r2SCAN predicts that VRh2Pt3 (space group Fddd) has a V spin moment magnitude (with SOC) of 1.12 μ_B, a Rh spin moment magnitude (with SOC) of 0.27 μ_B, a Pt spin moment magnitude (with SOC) of 0.12 μ_B and a total spin moment (SOC included) of 0.37 μB per formula unit. HSE06 predicts that the (001) ordered CuAlSe0.5S1.5 surface (space group C2) (S-terminated, with Al beneath, from the bulk band edges) has a surface electron affinity (EA) of 3.55 eV. r2SCAN predicts that Ca2MgPN (space group P4/mmm) has an elastic shear modulus of 64.5 GPa, a modulus of elasticity of 151 GPa, a Poisson ratio of 0.17, a density ρ of 2.67 g/cm^3, a K of 76.7 GPa and a universal anisotropy index A^U of 0.12. PBEsol+SOC predicts that ordered NaZnGe0.5Sn0.5 (space group P-6m2) has an E_f of -0.05 eV per atom. r²SCAN+rVV10 gives AgCuIn2Te2Se2 (space group C2) an Ag-projected mean phonon frequency of 78 cm⁻¹, a Cu-projected mean phonon frequency of 116 cm⁻¹, an In-projected mean phonon frequency of 117 cm⁻¹, a Te-projected mean phonon frequency of 114 cm⁻¹ and a Se-projected mean phonon frequency of 146 cm⁻¹. r2SCAN predicts that Ti5Mn4Pt (space group P4/mmm) has an ωp of 3.15 eV, a root mean square (RMS) electron velocity on the Fermi surface of 3.36 ×10⁵ m/s, a ρλ of 18.2 ×10⁻¹⁶ Ω m², a ħω_p,min of 1.57 eV, a maximum plasma frequency of 3.70 eV and a resistivity scaling figure of merit ρλ for the best axis of 13.3 ×10⁻¹⁶ Ω m². r²SCAN + SOC predicts that MoO2F2 (space group Pmc21) has a valence-band spin splitting of 0.00 meV, a conduction band spin-splitting energy of 54 meV and a spin-splitting coefficient α for conduction electrons of 0.24 eV Å. r²SCAN+rVV10 gives Na2Ce2USe6 (space group C2/m) an E_f of -1.80 eV per atom.